crystal	symmetry	system	functional	isotropic average of the lattice thermal conductivity κl at 300 K from MLP-based BTE calculations [W/mK]	BTE-calculated κ_latt in the direction of easiest heat flow at 300 K (ML interatomic potential) [W/mK]	lattice contribution to the thermal conductivity at 300 K, minimized over direction (Boltzmann equation, ML interatomic potential) [W/mK]	max-to-min anisotropy ratio of the phonon thermal conductivity at 300 K from BTE calculations with a machine-learned force field	average isotopically pure lattice thermal conductivity at 300 K (BTE, machine-learning potential) [W/mK]	average phonon linewidth as a percentage of frequency at 300 K from a BTE calculation with a machine learning potential (MLP) [%]	experiment
KLuMg6S8	P-3m1	temperature: 300	Boltzmann equation in PET-MAD, on a structure that the potential relaxed and DFT didn't	9.86	13.38	2.80	4.78	10.23	0.90	-
molybdenum disilicide	P6_222	temperature: 300	Boltzmann equation in PET-MAD, on a structure that the potential relaxed and DFT didn't	16.23	17.29	14.12	1.22	17.99	0.41	MoSi2 (I4/mmm): thermal conductivity 48.5 W/(m K) (293 K)
nickel germanate	Fd-3m	temperature: 300	Boltzmann equation in PET-OMat, on a structure that the potential relaxed and DFT didn't	28.53	28.53	28.53	1.00	29.40	1.08	-